Calculated properties

According to DFT (r2SCAN), monoclinic AgAl12O18 in P2/m has a magnetic moment of 0.00 μB per formula unit. At the DFT (r2SCAN) level, Eu2RhPdGa4 in Amm2 shows a magnetic moment of 14.04 μB per formula unit. At the DFT (r2SCAN) level, tetragonal Na2Mg3Pb2 in P4_2/mcm shows a magnetic moment of 0.00 μB per formula unit. At the r2SCAN+rVV10 level, monoclinic CsNa2YCl6 in P2_1 shows a magnetic moment of 0.00 μB per formula unit. According to DFT (r2SCAN), Ti3Os in Immm has a magnetic moment of 0.00 μB per formula unit. At the r2SCAN+U level, trigonal KSrCrF6 in P-31c shows a magnetic moment of 3.00 μB per formula unit. At the DFT (r2SCAN) level, trigonal Ca3C6P2 in P-3m1 shows a magnetic moment of 0.00 μB per formula unit. At the DFT (r2SCAN) level, Sr3Al2Sn4 in C2/m shows a magnetic moment of 0.00 μB per formula unit. According to PBE+U, α-MnS in Fm-3m (remark: not the ground state) has a magnetic moment of 4.99 μB per formula unit. According to DFT (LDA), monoclinic Mn2Pd3Au6 in C2/m (remark: other calculations of this phase find no net moment) has a magnetic moment of 8.34 μB per formula unit. According to HSE06+D3, beta-gallium selenide has a magnetic moment of 0.00 μB per formula unit. According to r2SCAN+D4, trigonal LaSiBr in P-3m1 has a magnetic moment of 0.00 μB per formula unit. At the r2SCAN+rVV10 level, orthorhombic BaAu3In3 in Pmmn shows a magnetic moment of 0.00 μB per formula unit. At the DFT (r2SCAN) level, tetragonal KCaSb in P4/nmm shows a magnetic moment of 0.00 μB per formula unit. According to vdW-DF-cx, rhombohedral BiInSe3 in R3m has a magnetic moment of 0.00 μB per formula unit. At the DFT (r2SCAN) level, monoclinic RuP8 in C2/m shows a magnetic moment of 0.00 μB per formula unit. According to DFT (r2SCAN), hexagonal TiCrGe in P-62m has a magnetic moment of 1.7 μB per formula unit. At the DFT-PBEsol level, ZrVSi in P-62m shows a magnetic moment of 0.32 μB per formula unit. According to hybrid DFT (HSE06), tetragonal Fe4MnCoPt4Ni2 in P4mm (remark: doubtful: the cell isn't fully relaxed; another spin order may be lower) has a magnetic moment of 23.15 μB per formula unit. At the r2SCAN+rVV10 level, orthorhombic Hg2ScIn3Sn2S12 in Imm2 shows a magnetic moment of 0.00 μB per formula unit. According to DFT-PBEsol, cubic Ba2SrMnO6 in Fm-3m (remark: another spin order may be lower) has a magnetic moment of 1.01 μB per formula unit. According to r2SCAN+rVV10, BiGaO2 in P63/mmc has a magnetic moment of 0.00 μB per formula unit. At the DFT (r2SCAN) level, orthorhombic RbLa2CuSe4 in Cmcm shows a magnetic moment of 0.00 μB per formula unit. At the optB88-vdW level, trigonal VTi2S3Se3 in P3m1 (remark: another spin order may be lower) shows a magnetic moment of 0.77 μB per formula unit. At the r2SCANh level, CoNb2O6 in Pbcn shows a magnetic moment of 3.00 μB per formula unit. At the r2SCAN+U level, olivine nickel(III) phosphate shows a magnetic moment of 1.00 μB per formula unit. At the DFT (r2SCAN) level, ScTi2N in R-3m (remark: the magnetic order is undecided) shows a magnetic moment of 0.00 μB per formula unit. At the DFT-PBE level, monoclinic barium orthotitanate (Ba2TiO4) in P2_1/m shows a magnetic moment of 0.00 μB per formula unit. According to r2SCAN+rVV10, TlV3O6(SeO3)2 in P63 has a magnetic moment of 0.00 μB per formula unit. At the HISS level, monoclinic CoNi4Cu3 in P2/m (remark: doubtful: the run may have ended in a false, metastable or unconverged electronic or spin state; another spin order may be lower) shows a magnetic moment of 5.71 μB per formula unit. At the DFT-PBEsol level, tetragonal gadolinium niobate (GdNbO4) in I4_1/amd (remark: other calculations of this phase find no net moment) shows a magnetic moment of 7.00 μB per formula unit. According to r2SCAN+rVV10, monoclinic MoCl2F in C2/m has a magnetic moment of 0.00 μB per formula unit.